{"formula": "BaS2F10", "sg": "C2/c", "xc": "r2SCAN+rVV10", "bulk elastic modulus [GPa]": 19}
{"formula": "Ba2LaBiO6", "sg": "C2/m", "xc": "SevenNet-0 (machine-learned potential)", "bulk elastic modulus [GPa]": 101}
{"formula": "ZnMg3Se2Te2", "sg": "R3m", "xc": "PET-OMat-S (machine-learned potential)", "bulk elastic modulus [GPa]": 40}
{"formula": "VTaO5", "sg": "Pnma", "xc": "r2SCAN+U", "bulk elastic modulus [GPa]": 124}